Calculated properties

| Formula | Symmetry | Theory | Area-weighted mean surface energy from the Wulff construction [J m-2] | Wulff shape flatness | Particle elongation (Gibbs–Wulff construction) | Particle sphericity from the Wulff construction | Formation energy of a 5 nm nanoparticle [eV per atom] |
|---|---|---|---|---|---|---|---|
| Sr$_{10}$V$_6$O$_{25}$ | #174 | r2SCAN meta-GGA | 0.73 | 1 | 1.03 | 0.95 | -3.013 |